DFT results

crystal & space group & case & method & remark & result \\
\hline
Y$_{11}$Ir$_{5}$O$_{28}$ & P1, triclinic & - & DFT-r2SCAN & - & Ir–O nearest-neighbor distance 1.92 angstrom; Y–O nearest-neighbor distance 2.14 angstrom \\
LaCoZn$_{2}$ & Cmcm, orthorhombic & (010) surface plane, outermost layer La, subsurface 2 Zn & DFT-r2SCAN & - & tensile surface stress τ averaged over in-plane directions 0.5 N/m \\
Cs$_{2}$RbTl$_{2}$Br$_{7}$ & I4/mmm, tetragonal & - & r²SCAN+rVV10 & - & ε″ (interband, 3 eV) 1.1; ε″ (interband, 5 eV) 0.75 \\
Y$_{5}$ScN$_{6}$ & C2/m, monoclinic & - & r²SCAN + SOC & The undoped crystal's own electrons and holes change the coefficient by 10 μV/K or more up to 10¹⁸ per cm³ at 600 K and up to 10¹⁹ at 900 K, and the second set's often at heavier doping and lower temperature too. Those values, of which some even have their sign reversed, hang on the gap, and on giving electrons and holes the same relaxation time. r2SCAN usually makes a gap too narrow. HSE06 gives these bands a gap of 1.05 eV & relaxation-time-normalized conductivity at 300 K (undoped, third-highest principal value) 0.00011 ×10¹⁸ per Ω m s; relaxation-time-normalized conductivity at 600 K (undoped, third-highest principal value) 0.055 ×10¹⁸ per Ω m s; relaxation-time-normalized conductivity at 900 K (undoped, third-highest principal value) 0.57 ×10¹⁸ per Ω m s \\
BaAs$_{2}$S$_{4}$ & Cc, monoclinic & - & r²SCAN+rVV10 & - & electron mass 12° off the [101] direction 0.60 m₀; electron mass 9° off the [10$\bar{1}$] direction 1.1 m₀; conduction-band effective mass along b 1.5 m₀ \\
GaN & - & defect pair of a manganese substitutional on gallium and a scandium substitutional on gallium & DFT-HSE06 & - & pairing energy for $\mathrm{Mn_{Ga}}^{2+}$ + $\mathrm{Sc_{Ga}}^{0}$ -> ($\mathrm{Mn_{Ga}}$-$\mathrm{Sc_{Ga}}$)$^{2+}$ (positive if bound) 0.14 eV; pairing energy for $\mathrm{Mn_{Ga}}^{+}$ + $\mathrm{Sc_{Ga}}^{0}$ -> ($\mathrm{Mn_{Ga}}$-$\mathrm{Sc_{Ga}}$)$^{+}$ (positive if bound) 0.14 eV; pairing energy for $\mathrm{Mn_{Ga}}^{0}$ + $\mathrm{Sc_{Ga}}^{0}$ -> ($\mathrm{Mn_{Ga}}$-$\mathrm{Sc_{Ga}}$)$^{0}$ (positive if bound) 0.13 eV; pairing energy for $\mathrm{Mn_{Ga}}^{-}$ + $\mathrm{Sc_{Ga}}^{0}$ -> ($\mathrm{Mn_{Ga}}$-$\mathrm{Sc_{Ga}}$)$^{-}$ (positive if bound) 0.06 eV \\
ScRuSbO6 & P42nm & - & DFT-r2SCAN & - & F$_{vib}$(50 K) 73 meV atom⁻¹; F$_{vib}$(100 K) 72 meV atom⁻¹; F$_{vib}$(200 K) 66 meV atom⁻¹; F$_{vib}$(298 K) 52 meV atom⁻¹; F$_{vib}$(600 K) -23 meV atom⁻¹; F$_{vib}$(1000 K) -178 meV atom⁻¹ \\
RbGaO$_{2}$ & Pbca, orthorhombic & - & DFT-r2SCAN & - & ΔE$_{hull}$ 0.0 meV atom⁻¹; cohesive energy per atom 4.33 eV atom⁻¹; mass per unit volume 4.80 g/cm³ \\
Zr2PtNiGe2 & P-4m2 & - & DFT-PBEsol & - & calculated E$_{g}$ 0.41 eV \\
non-crystalline (Al$_{2}$O$_{3}$)$_{0.299}$(HfO$_{2}$)$_{0.416}$(SiO$_{2}$)$_{0.286}$ & - & - & r²SCAN+rVV10 & a learned potential made the glass; this method failed its lab check; its conductivities tend to be low & harmonic Allen-Feldman heat conductivity at 300 K 0.819 W/(m K); thermal diffusivity (300 K) 0.356 mm²/s \\
AuSb$_{2}$Xe$_{2}$F$_{12}$ & P$\bar{1}$, triclinic & - & r²SCAN+rVV10 & - & √⟨u²⟩ per Cartesian component for Au at 0 K 0.040 angstrom; √⟨u²⟩ per Cartesian component for Sb at 0 K 0.041 angstrom; √⟨u²⟩ per Cartesian component for Xe at 0 K 0.049 angstrom; √⟨u²⟩ per Cartesian component for F at 0 K 0.074 angstrom \\
Mn$_{2}$Co$_{4}$GaGe & R$\bar{3}$m, rhombohedral & - & DFT-r2SCAN & - & ε″ (interband, 3 eV) 29; ε″ (interband, 5 eV) 7.6 \\
Fm$\bar{3}$m Ag (100)/Pnma SrSnO$_{3}$ (010) interface & - & - & r²SCAN+rVV10 & this method failed a lab check: work of separation & W$_{sep}$ 1.28 J/m² \\
ZrRhPd2 & P4/mmm & - & DFT-r2SCAN & - & mean ε2 over 800–2500 nm (interband only, no Drude term) 16 \\
Cs$_{2}$RuI$_{2}$F$_{4}$ & C2/m, monoclinic & - & r²SCAN+rVV10 & - & ΔE$_{f}$ -2.01 eV atom⁻¹ \\
InV$_{3}$O$_{9}$ & C2/c, monoclinic & - & DFT-r2SCAN & - & vibrational frequency with the highest IR intensity 786 1/cm; integrated intensity of the strongest infrared absorption band 3444 km/mol; infrared intensity sum 16318 km/mol; highest polar longitudinal optical phonon frequency 1044 1/cm \\